{"compound": "Hf2TiPd2Ni2P4", "space_group": "Pm", "system": "at 8 GPa", "method": "PBEsol+DMFT", "coefficient of the T-linear term in the electronic heat capacity [mJ/(mol K²)]": 3.84}